{"formula": "V2IrTe6", "sg": "C2/m", "xc": "r²SCAN", "cell volume (18 atoms) [Å³]": 448.6, "volume per atom [Å³]": 24.92}
{"formula": "Zr2TiPd4Sb4", "sg": "I-42m", "xc": "PET-MAD-S 1.6 (machine-learned potential)", "volume of the unit cell (Z = 2) [Å³]": 494.9, "volume per atom [Å³]": 22.49}
{"formula": "AgPdY3", "sg": "P-1", "xc": "r²SCAN", "unit cell volume (Z = 2) [Å³]": 254.5, "volume per atom [Å³]": 25.45}
{"formula": "TiZrHfN3", "sg": "Imm2", "xc": "SevenNet-0 (machine-learned potential)", "unit-cell volume [Å³]": 135.6, "number of formula units Z": 2}
{"formula": "α-Ta2C", "sg": "P-3m1", "xc": "PBE+D3", "unit cell volume (3 atoms) [Å³]": 40.92}
{"formula": "RbIn3Al4Se8", "sg": "P1", "xc": "r2SCAN+rVV10", "unit-cell volume (Z = 1) [Å³]": 437.4}
{"formula": "Ga2SeS", "sg": "Pmn21", "xc": "PET-MAD-S 1.6 (machine-learned potential)", "volume of the conventional unit cell [Å³]": 198.1, "number of formula units Z": 2}
{"formula": "cubic perovskite MgRbF3", "xc": "PBE", "volume of the unit cell (Z = 1) [Å³]": 70.06}
{"formula": "Y2Sr2O5", "sg": "C2/m", "xc": "MACE-MPA-0 (machine-learned potential)", "volume of the unit cell (18 atoms) [Å³]": 296.7, "volume per atom [Å³]": 16.49}
{"formula": "Pt2Cu3", "sg": "R-3m", "xc": "r²SCAN", "unit-cell volume (hexagonal axes) [Å³]": 198.9, "number of formula units Z": 3, "volume per atom [Å³]": 13.26}
{"formula": "NbMoCN", "sg": "P21/m", "xc": "PET-OMat-S (machine-learned potential)", "unit-cell volume (8 atoms) [Å³]": 86.92, "volume per atom [Å³]": 10.86}
{"formula": "K2Ca(CO3)2", "sg": "R-3m", "xc": "LAK", "unit-cell volume (hexagonal axes, Z = 3) [Å³]": 448.8, "volume per atom [Å³]": 13.60}